r2SCAN+rVV10 gives monoclinic Y3CoTe (space group P2_1/m) an absolute value of the spin moment μ_S at the Co site (SOC included) of 1.49 μ_B. DFT (r2SCAN) predicts that tetragonal Mn3RuIr12 (space group P4/mmm) has an absolute value of the spin moment μ_S at the Mn site (SOC included) of 3.45 μ_B. DFT (r2SCAN) gives cubic HfNiRhAl (space group F-43m) an absolute value of the spin moment μ_S at the Ni site (SOC included) of 0.47 μ_B. DFT (r2SCAN) gives Ti8Co2Bi (space group C2/m) an absolute value of the spin moment μ_S at the Co site (SOC included) of 0.39 μ_B. DFT (r2SCAN) gives tetragonal Ti2MnFePt2Ga2 (space group P-4m2) an absolute value of the spin moment μ_S at the Mn site (SOC included) of 3.65 μ_B, an absolute value of the spin moment μ_S at the Fe site (SOC included) of 2.36 μ_B and a net μ_spin (SOC) of 1.83 μB per formula unit. r2SCAN+rVV10 predicts that rhombohedral PaHSeI (space group R3m) has an absolute value of the spin moment μ_S at the Pa site (SOC included) of 0.69 μ_B and a net μ_spin (SOC) of 0.94 μB per formula unit. r2SCAN+U gives Li4FeWTe2O12 (space group P1) an absolute value of the spin moment μ_S at the Fe site (SOC included) of 3.97 μ_B and an absolute value of the spin moment μ_S at the W site (SOC included) of 0.38 μ_B. DFT (r2SCAN) gives tetragonal La2VIr3Ge4 (space group P-4m2) an absolute value of the spin moment μ_S at the V site (SOC included) of 2.11 μ_B. r2SCAN+U+rVV10 gives MnGa2I6Cl2 (space group C2/m) an absolute value of the spin moment μ_S at the Mn site (SOC included) of 4.51 μ_B. DFT (r2SCAN) predicts that AgPtF6 (space group C2/c) has an absolute value of the spin moment μ_S at the Ag site (SOC included) of 0.47 μ_B. DFT (r2SCAN) predicts that orthorhombic CaEuAu2In4 (space group Amm2) has an absolute value of the spin moment μ_S at the Eu site (SOC included) of 6.79 μ_B. r2SCAN+U+rVV10 predicts that tetragonal Cs2MnAuBr6 (space group I4/mmm) has an absolute value of the spin moment μ_S at the Mn site (SOC included) of 4.33 μ_B, an absolute value of the spin moment μ_S at the Au site (SOC included) of 0.31 μ_B and a net μ_spin (SOC) of 4.01 μB per formula unit.